Calculated properties

We ran r2SCAN+rVV10 on HfSe₂ (space group R3̄m) (at 600 K) and found that its frequency at 50% cumulative lattice thermal conductivity for 100 nm grains is 52 cm^-1 and its frequency at 90% cumulative lattice thermal conductivity for 100 nm grains is 109 cm^-1. When ErTlP₂Se₆ (space group P2₁) (at 600 K) is calculated with r2SCAN+rVV10, the frequency at 50% cumulative lattice thermal conductivity for 100 nm grains is 22 cm^-1 and the frequency at 90% cumulative lattice thermal conductivity for 100 nm grains is 60 cm^-1. When Cu₃SbS₄ (space group Pmn2₁) (at 300 K) is calculated with DFT (r2SCAN), the frequency at 50% cumulative lattice thermal conductivity for 100 nm grains is 50 cm^-1 and the frequency at 90% cumulative lattice thermal conductivity for 100 nm grains is 102 cm^-1. When TaMnSr₂O₆ (space group P2₁/c) (at 600 K) is calculated with r2SCAN+U, the frequency at 50% cumulative lattice thermal conductivity for 100 nm grains is 82 cm^-1 and the frequency at 90% cumulative lattice thermal conductivity for 100 nm grains is 381 cm^-1. We ran DFT (r2SCAN) on TiO₂-II (space group Pbcn) (at 600 K) and found that its frequency at 50% cumulative lattice thermal conductivity for 100 nm grains is 127 cm^-1 and its frequency at 90% cumulative lattice thermal conductivity for 100 nm grains is 380 cm^-1. We ran DFT (r2SCAN) on SrCaB5O9Cl·H2O (space group P1) (at 300 K) and found that its frequency at 90% cumulative lattice thermal conductivity for 100 nm grains is 461 cm^-1. When SnCdCu₂SeS₃ (space group Cm) (at 300 K) is calculated with DFT (r2SCAN), the frequency at 50% cumulative lattice thermal conductivity for 100 nm grains is 40 cm^-1 and the frequency at 90% cumulative lattice thermal conductivity for 100 nm grains is 82 cm^-1. When spinel Rh₂CdO₄ (at 600 K) is calculated with DFT (r2SCAN), the frequency at 50% cumulative lattice thermal conductivity for 100 nm grains is 99 cm^-1 and the frequency at 90% cumulative lattice thermal conductivity for 100 nm grains is 263 cm^-1.